r2SCAN predicts that the Hf–C complex (Hf_Al–C_Al) in alpha-aluminum(III) oxide in R-3c, #167 has a metastable transition level ε(2+/+) measured from the VBM of 3.40 eV.

r2SCAN predicts that the Mo–C complex (Mo_In–C_O) in bixbyite diindium trioxide in Ia-3, #206 (remark: a level of C_O–Mo_In may be missing) has a metastable transition level ε(5+/4+) measured from the VBM of 0.02 eV, a metastable transition level ε(4+/3+) measured from the VBM of 0.30 eV, a metastable transition level ε(3+/2+) measured from the VBM of 1.35 eV and a metastable transition level ε(2+/+) measured from the VBM of 0.71 eV.